DFT results

Compound & Symmetry & System & Theory & Result \\
\hline
ScPSe2S2 & P-1 & at 600 K & r²SCAN+rVV10 & cubic forces at classical thermal displacements percent of harmonic 24; four phonon percent of heat carrying phonons scattering 12; tunnelling percent of conductivity 15 \\
Gd$_2$GeO$_5$ & C2/c & absolute temperature 300 K & r2SCAN & cubic forces at classical thermal displacements percent of harmonic 15; four phonon percent of heat carrying phonons scattering 11; tunnelling percent of conductivity 16 \\
RhSbSe$_4$ & C2/m & absolute temperature 600 K & r²SCAN+rVV10 & cubic forces at classical thermal displacements percent of harmonic 21; four phonon percent of heat carrying phonons scattering 9; tunnelling percent of conductivity 1 \\
CsGdS2 & R-3m & at 300 K & r²SCAN+rVV10 & cubic forces at classical thermal displacements percent of harmonic 20; four phonon percent of heat carrying phonons scattering 13; tunnelling percent of conductivity 1 \\
Na$_2$Ni(SeO$_4$)$_2$·2H$_2$O & P$\bar{1}$ & absolute temperature 300 K & r²SCAN+U & cubic forces at classical thermal displacements percent of harmonic 18; four phonon percent of heat carrying phonons scattering 20 \\
K$_2$ScSi$_4$O$_{10}$F & I4/m & absolute temperature 300 K & r2SCAN & cubic forces at classical thermal displacements percent of harmonic 14 \\
Mg$_2$Ta$_2$VO$_8$ & C2/c & absolute temperature 600 K & r²SCAN+U & cubic forces at classical thermal displacements percent of harmonic 22; four phonon percent of heat carrying phonons scattering 9; tunnelling percent of conductivity 24 \\
olivine-type Mg$_2$SiS$_4$ & - & absolute temperature 600 K & r2SCAN & cubic forces at classical thermal displacements percent of harmonic 23; four phonon percent of heat carrying phonons scattering 11; tunnelling percent of conductivity 21 \\